First-principles data

According to HSE, Zn$_2$SiO$_4$-II has a magnetic moment of 0.00 μB per formula unit.
According to r2SCAN+U, VLi$_2$F$_6$ in P4$_2$/mnm, no. 136 (remark: the magnetic order is undecided) has a total spin moment of 1.00 μB per formula unit.
At the HISS level, Ru$_2$GdSi$_2$ in I4/mmm, no. 139 shows a total magnetic moment of 7.21 μB/formula unit.
According to MS-PBEl, NdKO$_2$ in R$\bar{3}$m, no. 166 (remark: other calculations of this phase find no net moment) has a total magnetic moment of 3.0 μB/formula unit.
At the r²SCAN level, Re$_3$MoP$_2$ in Pmn2$_1$, no. 31 shows a magnetic moment of 0.00 μB per formula unit.
At the r2SCAN+D4 level, PCl7 in P-421m shows a total moment μ$_{tot}$ of 0.00 μB per formula unit.
At the SCAN+rVV10 level, Hf3VCN3 in Pmmm (remark: doubtful; another spin order may be lower) shows a magnetic moment of 2.25 μB per formula unit.
At the r²SCAN level, Mo$_4$GdNa$_5$O$_{16}$ in I4$_1$/a, no. 88 shows a magnetic moment of 7.00 μB/formula unit.
At the LDA level, FeTe in P63/mmc (remark: other calculations of this phase find no net moment) shows a total moment μ$_{tot}$ of 2.29 μB per formula unit.
According to HSE, Zn$_4$MgCaN$_4$ in P$\bar{3}$m1, no. 164 has a total spin moment of 0.00 μB per formula unit.
According to r²SCAN, chalcopyrite InLiTe$_2$ in I$\bar{4}$2d, no. 122 has a total magnetic moment of 0.00 μB/formula unit.
At the r²SCAN level, half-Heusler RuTiSb shows a total spin moment per formula unit of 0.85 μB.
At the r²SCAN level, ThCu2Sn2 in P4/nmm shows a magnetic moment of 0.00 μB per formula unit.
According to HSE, V4CdO10 in Amm2 (remark: another spin order may be lower) has a magnetic moment of 2.00 μB/formula unit.
According to r²SCAN, C$_{12}$H$_8$Br$_2$CuN$_4$ in P$\bar{1}$, no. 2 has a magnetic moment of 1.00 μB/formula unit.
According to r²SCAN, Pt$_2$HgO$_6$ in Pnnm, no. 58 has a total magnetic moment of 0.00 μB per formula unit.
According to r2SCAN+rVV10, Ga$_{15}$In$_{16}$IrSb$_{32}$ in Imm2, no. 44 has a net moment of 0.00 μB/formula unit.
At the r2SCAN+rVV10 level, TiF2 in Fm-3m (remark: other calculations of this phase find no net moment) shows a total spin moment of 2.00 μB per formula unit.
At the r²SCAN level, Sc$_2$O$_2$Se in P6$_3$/mmc, no. 194 shows a magnetic moment of 0.00 μB per formula unit.
According to r2SCAN+rVV10, TiHfCCl$_2$ in P$\bar{3}$m1, no. 164 has a magnetic moment of 0.00 μB per formula unit.
According to r²SCAN, GaCu$_{16}$Li$_8$Si$_7$ in Fm$\bar{3}$m, no. 225 has a magnetic moment of 0.00 μB/formula unit.
According to HSE, ZnNi$_6$Hf in P$\bar{6}$m2, no. 187 (remark: another spin order may be lower) has a magnetic moment of 1.78 μB per formula unit.
According to GGA-PBEsol, Zn$_2$PdCo$_2$ in I4/mmm, no. 139 has a net moment per formula unit of 0.00 μB.
At the r2SCAN+U+rVV10 level, VTaO$_5$ in C2/c, no. 15 shows a magnetic moment per formula unit of 0.00 μB.
According to r²SCAN, Ta$_4$HfBa$_3$O$_{15}$ in P4/mbm, no. 127 has a magnetic moment per formula unit of 0.00 μB.
According to r²SCAN, La$_3$BaO$_3$ in P4/nmm, no. 129 has a magnetic moment per formula unit of 1.35 μB.
At the r2SCAN+rVV10 level, HfSnO3 in R3m shows a total magnetic moment of 0.00 μB/formula unit.
At the r²SCAN level, Sn$_2$ZnAu$_2$Cu$_2$Ni$_2$Ba in P$\bar{6}$m2, no. 187 shows a net magnetic moment of 0.00 μB per formula unit.
At the r²SCAN level, MnB$_4$ in Pnnm, no. 58 (remark: other calculations of this phase find no net moment) shows a magnetic moment of 0.68 μB per formula unit.
At the r²SCAN level, CrCo$_2$Te$_6$ in R3, no. 146 shows a net moment of 0.00 μB/formula unit.
According to r²SCAN, Sn$_3$Ce$_4$Si in Pm, no. 6 has a total magnetic moment of 0.00 μB/formula unit.
At the AM05 level, Ta$_2$Cu$_3$O$_8$ in P$\bar{1}$, no. 2 (remark: not the ground state) shows a total spin moment of 1.71 μB/formula unit.